Simulation summary

According to r²SCAN, cubic Ti2Co6B (Fm-3m) has an E_hull of 50 meV atom⁻¹, an E_coh per atom of 5.15 eV/atom, a DOS(EF) of 0.25 per eV per atom, a bare Sommerfeld coefficient of 5.31 mJ/(mol K²) and a crystallographic density Dx of 7.89 g/cc. According to r2SCAN+rVV10, IrBi2 (P21/c) has an E_hull of 0.0 meV atom⁻¹, an E_coh per atom of 4.29 eV/atom, a DOS(EF) of 0.07 per eV per atom, a bare Sommerfeld coefficient of 0.51 mJ/(mol K²), a crystallographic density Dx of 13.68 g/cc and a formation enthalpy with spin-orbit coupling of 0.013 eV/atom. According to PBEsol+DMFT, tetragonal Ir2CoZn (P4mm) has an electronic specific-heat coefficient γ of 16.796 mJ/(mol K²). At the r²SCAN level, orthorhombic Fe7Co (Pmmm) shows an E_hull of 3 meV atom⁻¹, an E_coh per atom of 4.74 eV/atom, a DOS(EF) of 0.60 per eV per atom, a bare Sommerfeld coefficient of 11.28 mJ/(mol K²) and a crystallographic density Dx of 8.05 g/cc. At the r²SCAN level, Ti2NiP5 (Pnma) shows an E_hull of 0.0 meV atom⁻¹, an E_coh per atom of 4.69 eV/atom, a DOS(EF) of 0.24 per eV per atom, a bare Sommerfeld coefficient of 4.48 mJ/(mol K²) and a crystallographic density Dx of 4.48 g/cc. According to r2SCAN+rVV10, harmonic, at constant volume, monoclinic SrIn2I8 (C2/m) has a harmonic heat capacity CV at 298 K (r2SCAN) of 270 J/(mol K). According to PBEsol+DMFT, monoclinic TiSn2Se6 (C2/m) (-3% biaxial strain in the (001) plane) has an electronic specific-heat coefficient γ of 4.743 mJ/(mol K²). At the r²SCAN level, cubic MgNiPtAl (F-43m) shows an E_hull of 75 meV atom⁻¹, an E_coh per atom of 4.63 eV/atom, a DOS(EF) of 0.47 per eV per atom, a bare Sommerfeld coefficient of 4.40 mJ/(mol K²), a crystallographic density Dx of 9.21 g/cc and a formation enthalpy with spin-orbit coupling of -0.704 eV/atom. At the PBEsol+DMFT level, orthorhombic SrCaRu2P2 (Imma) shows an electronic specific-heat coefficient γ of 9.654 mJ/(mol K²). According to PBEsol+DMFT, the (10-10) hexagonal Zr3IrRh2Zn3 surface (P-62m) (6.3 Å film) has an electronic specific-heat coefficient γ of 15.885 mJ/(mol K²). At the r2SCAN+rVV10 level, orthorhombic SrCa3Te4 (Cmmm) shows a vibrational entropy at 50 K of 48.8 J/(mol K), a vibrational entropy at 100 K of 134.4 J/(mol K), a vibrational entropy at 200 K of 255.2 J/(mol K), a vibrational entropy at 298 K of 331.2 J/(mol K), a vibrational entropy at 600 K of 468.0 J/(mol K) and a vibrational entropy at 1000 K of 569.6 J/(mol K). At the PBEsol+DMFT level, hexagonal ReVS2Se2 (P-6m2) (on the lattice of ZrVS2Se2) shows an electronic specific-heat coefficient γ of 16.644 mJ/(mol K²). According to r²SCAN, La3Ga (P21/m) has an E_hull of 55 meV atom⁻¹, an E_coh per atom of 3.98 eV/atom, a DOS(EF) of 0.93 per eV per atom, a bare Sommerfeld coefficient of 8.76 mJ/(mol K²) and a crystallographic density Dx of 6.57 g/cc. According to first-order quasi-harmonic phonons in HSE06 (with r2SCAN's k-mesh correction), orthorhombic SiPN3 (Pna2_1) has an αL (directional avg., 300 K, HSE06) of 0.9 ×10⁻⁶ K⁻¹, a mean linear thermal expansion coefficient from 300 to 1000 K calculated with HSE06 of 2.3 ×10⁻⁶ K⁻¹, an average Grüneisen parameter at 300 K (HSE06) of 0.21, a (∂P/∂T)_V at 300 K (HSE06) of 0.40 MPa/K, a Reuss bulk modulus BR at 300 K (HSE06) of 151.7 GPa and a HSE06 isobaric heat capacity at 300 K of 66.0 J/(mol K). According to r²SCAN, cubic YFe4Zn (F-43m) has an E_hull of 184 meV atom⁻¹, an E_coh per atom of 3.99 eV/atom, a DOS(EF) of 0.52 per eV per atom, a bare Sommerfeld coefficient of 7.32 mJ/(mol K²) and a crystallographic density Dx of 7.02 g/cc. According to r2SCAN+rVV10, amorphous Ge43Si20Se37 (remark: a learned potential made the glass) has a vibrational entropy (300 K) of 4.14 k_B per atom and a zero-point energy per atom of 35.3 meV atom⁻¹. At the r2SCAN+rVV10 level, monoclinic C4H2N3O4Rb (P2_1/c) shows a vibrational entropy at 50 K of 29 J/(mol K), a vibrational entropy at 100 K of 76 J/(mol K), a vibrational entropy at 200 K of 153 J/(mol K), a vibrational entropy at 298 K of 211 J/(mol K), a vibrational entropy at 600 K of 357 J/(mol K) and a vibrational entropy at 1000 K of 498 J/(mol K). According to PBEsol+DMFT, beta-Co has an electronic specific-heat coefficient γ of 10.70 mJ/(mol K²). Experiment gives Co (P63/mmc) a Sommerfeld coefficient of 4.73 mJ/(mol K²) (low-temperature specific heat). According to GGA-PBEsol, α-Ga2O3 (R-3c) has a lowest q = 0 optical phonon frequency ν_opt (minus sign if imaginary) of 150.9 cm⁻¹, a mean coefficient of linear thermal expansion at T = 300 K of 7.008 ×10⁻⁶ K⁻¹, a mode-averaged Grüneisen parameter at T = 300 K of 1.425, a heat capacity at 300 K under constant pressure of 94.95 J/(mol K) and an entropy (298.15 K) of 84.20 J/(mol K). Measurements on it find a linear thermal expansion coefficient of 11 10⁻⁶/K (α (corundum), powder, along c). Measurements on Ga2O3 (C2/m) find a heat capacity of 91.8 J/(mol K) (298 K) and a standard entropy of 20.23 cal/(mol K) (298 K). At the PBEsol+DMFT level, ReRu2Sb (I4/mmm) shows an electronic specific-heat coefficient γ of 11.348 mJ/(mol K²). At the r²SCAN level, Au2Pb alloyed with Fe at 8 of 16 Au positions (remark: it fails the test of stability) shows a relative volume change upon formation from the pure elements of -3.60 %, an energy of formation ΔEf of 0.169 eV/atom and an energy above the convex hull of competing phases of 0.22 eV/atom. At the r²SCAN level, monoclinic TiTa2S4 (C2/m) shows an E_hull of 73 meV atom⁻¹, an E_coh per atom of 5.95 eV/atom, a DOS(EF) of 0.42 per eV per atom, a bare Sommerfeld coefficient of 7.00 mJ/(mol K²), a crystallographic density Dx of 7.30 g/cc and a formation enthalpy with spin-orbit coupling of -1.319 eV/atom. According to r²SCAN, rhombohedral Ba3CaPd8 (R3m) has an E_hull of 23 meV atom⁻¹, an E_coh per atom of 4.06 eV/atom, a DOS(EF) of 0.31 per eV per atom, a bare Sommerfeld coefficient of 8.8 mJ/(mol K²) and a crystallographic density Dx of 8.65 g/cc. According to r²SCAN, monoclinic CoPdSb4 (P2/m) has an E_hull of 8 meV atom⁻¹, an E_coh per atom of 3.40 eV/atom, a DOS(EF) of 0.25 per eV per atom, a bare Sommerfeld coefficient of 3.60 mJ/(mol K²), a crystallographic density Dx of 8.21 g/cc and a formation enthalpy with spin-orbit coupling of -0.228 eV/atom. At the r²SCAN level, BaB4S7 (Pmn21) shows a CV at 50 K of 34 J/(mol K), a CV at 100 K of 90 J/(mol K), a CV at 200 K of 174 J/(mol K), a CV at 298 K of 222 J/(mol K), a CV at 600 K of 275 J/(mol K) and a CV at 1000 K of 290 J/(mol K). At the r²SCAN level, orthorhombic YIrAl4 (Cmcm) shows an E_hull of 102 meV atom⁻¹, an E_coh per atom of 5.00 eV/atom, a DOS(EF) of 0.29 per eV per atom, a bare Sommerfeld coefficient of 4.02 mJ/(mol K²), a crystallographic density Dx of 5.91 g/cc and a formation enthalpy with spin-orbit coupling of -0.728 eV/atom. According to r²SCAN, Co2Ir (P6/mmm) has an E_hull of 44 meV atom⁻¹, an E_coh per atom of 5.48 eV/atom, a DOS(EF) of 0.61 per eV per atom, a bare Sommerfeld coefficient of 4.29 mJ/(mol K²), a crystallographic density Dx of 14.03 g/cc and a formation enthalpy with spin-orbit coupling of 0.044 eV/atom. According to r²SCAN, monoclinic Fe2Ni2Pd3 (C2/m) has an E_hull of 74 meV atom⁻¹, an E_coh per atom of 4.49 eV/atom, a DOS(EF) of 0.75 per eV per atom, a bare Sommerfeld coefficient of 12.32 mJ/(mol K²) and a crystallographic density Dx of 9.96 g/cc. At the r²SCAN level, Ba2Pd3CuSn4 (P-4m2) shows an E_hull of 28 meV atom⁻¹, an E_coh per atom of 3.98 eV/atom, a DOS(EF) of 0.50 per eV per atom, a bare Sommerfeld coefficient of 11.7 mJ/(mol K²), a crystallographic density Dx of 7.73 g/cc and a formation enthalpy with spin-orbit coupling of -0.645 eV/atom. At the r²SCAN level, cubic NbMoZn4 (F-43m) shows an E_hull of 0.0 meV atom⁻¹, an E_coh per atom of 3.15 eV/atom, a DOS(EF) of 0.43 per eV per atom, a bare Sommerfeld coefficient of 6.12 mJ/(mol K²) and a crystallographic density Dx of 8.80 g/cc. According to r²SCAN, rhombohedral BaCu12Si6 (R-3m) has an E_hull of 81 meV atom⁻¹, an E_coh per atom of 4.14 eV/atom, a DOS(EF) of 0.28 per eV per atom, a bare Sommerfeld coefficient of 12.7 mJ/(mol K²) and a crystallographic density Dx of 6.34 g/cc. At the PBEsol+DMFT level, hexagonal TiPdIn (P-62m) shows an electronic specific-heat coefficient γ of 8.802 mJ/(mol K²).